Computed values

r2SCAN meta-GGA gives SnHf3O8 (Immm) a lowest optical phonon frequency at Γ (imaginary shown as negative) of 64.84 cm-1.
DFT (PBEsol) predicts that Cu<sub>4</sub>Hg<sub>2</sub>SiGeS<sub>8</sub> (Pm) has a lowest optical phonon frequency at Γ (imaginary shown as negative) of 32.95 cm-1.
SevenNet-0+D3(BJ) (machine-learned potential) predicts that zircon LuVO<sub>4</sub> (biaxial ε<sub>∥</sub> = +0.8%, (001) plane) has a lowest optical phonon frequency at Γ (imaginary shown as negative) of 88.15 cm-1.
DFT (PBEsol) gives Ti4Ru3Ag (Pmmm) a lowest optical phonon frequency at Γ (imaginary shown as negative) of 55.63 cm-1, an EPC constant λ of 0.385 and a mean free path of electrons at room temperature of 6.306 nm.